Within PBEsol, Si: silicon with 2 P added and 3 Si removed, structure 647ce8 is found to have an energy from the start of 0.00 eV.